Q: What does DFT-PBEsol give for CsRb₃Te₂ (P-4m2)?
A: The volume of the conventional unit cell is 310.3 Å³ and the number of formula units Z is 1.

Q: What does HISS give for Rb3NaH4Po4 (Imm2)?
A: The volume of the conventional unit cell is 779.1 Å³ and the number of atoms in the cell is 24.

Q: What does HSE06+D3 give for Mg₄CdTe₅ (I4/m)?
A: The volume of the conventional unit cell is 499.8 Å³ and the number of formula units Z is 2.

Task: estimate the PBEsol+D3(BJ) result for Ga₂TeSe (P-6m2).
Answer: volume of the conventional unit cell 205.4 Å³ and number of formula units Z 2

Task: estimate the DFT-r2SCAN result for Pt₃Ni₃Ge₄ (Cm).
Answer: volume of the conventional unit cell (Z = 2) 291.6 Å³ and volume per atom 14.58 Å³

Q: What does DFT-r2SCAN give for β-tellurium trioxide?
A: The volume of the conventional unit cell (hexagonal axes, Z = 6) is 276.9 Å³.

Q: What does DFT (LDA) give for HfRhPdCu (Pmmm)?
A: The volume of the conventional unit cell (4 atoms) is 56.72 Å³.

Task: estimate the DFT-PBEsol result for GaAlBAs₂P (P1) (remark: doubtful: it relaxed to a cell whose proportions differ from the given one's by over 8%).
Answer: volume of the conventional unit cell 223.8 Å³ and number of atoms in the cell 12

Task: estimate the DFT-HSE06 result for MoAlB₄ (P6/mmm).
Answer: volume of the conventional unit cell (6 atoms) 51.21 Å³

Task: estimate the r2SCAN+SOC result for RbCdTlCl₆ (P312).
Answer: volume of the conventional unit cell (9 atoms) 291.5 Å³

Q: What does rVV10 give for SnWS₃Se (R3m)?
A: The volume of the conventional unit cell (hexagonal axes, Z = 3) is 388.7 Å³ and the volume per atom is 21.59 Å³.

Task: estimate the DFT-r2SCAN result for cotunnite-type barium fluoride.
Answer: volume of the conventional unit cell (12 atoms) 214.4 Å³